1. Tb2MgSe4 in Fd-3m, no. 227: r2SCAN unit cell volume (56 atoms) 1583 Å³
2. CaScCu2Pb2 in P-3m1, no. 164: MACE-MPA-0 (machine-learned potential) unit-cell volume 134.4 Å³, number of formula units Z 1
3. ZrP2S7 in C2: r2SCAN+rVV10 unit-cell volume (Z = 2) 529.0 Å³
4. CsZr6Se8 in Pmm2, no. 25: r2SCAN cell volume V 378.4 Å³, number of formula units Z 1
5. K2VNbO6 in Fm-3m, no. 225: PBEsol volume of the unit cell (40 atoms) 468.5 Å³
6. Y4Fe3Ga16 in P4/mmm, no. 123: r2SCAN conventional cell volume (23 atoms) 404.1 Å³
7. Ba3Ca2Bi2O2 in P-4m2, no. 115: PBEsol volume of the unit cell (Z = 1) 266.2 Å³
8. PbAl2ZrO6 in R32, no. 155: LAK cell volume V (hexagonal axes) 321.2 Å³, number of atoms in the cell 30
9. RuSe2 in Pa-3, no. 205: vdW-DF-cx cell volume 217.5 Å³, number of atoms in the cell 12
10. LiBiO2 in Cc, no. 9: r2SCAN+rVV10 conventional cell volume 222.9 Å³, number of atoms in the cell 16, volume per atom 13.93 Å³
11. Cd5Be2O7 in Cc: r2SCAN unit cell volume 709.5 Å³, number of formula units Z 4
12. cubic CaSiO3 perovskite in Pm-3m, no. 221: AFQMC unit-cell volume (5 atoms) 45.72 Å³
13. wurtzite-derived Zn2PN3: MS-B86bl volume of the unit cell 255.6 Å³, number of formula units Z 4
14. Cd2ScZn in F-43m: vdW-DF3-opt2 conventional cell volume 304.6 Å³, number of formula units Z 4
15. Au2HgIn in Pmmn, no. 59: r2SCAN+rVV10 volume of the conventional unit cell (8 atoms) 176.0 Å³
16. Li6Cu2In in Immm, no. 71: PBEsol cell volume V 271.7 Å³, number of atoms in the cell 18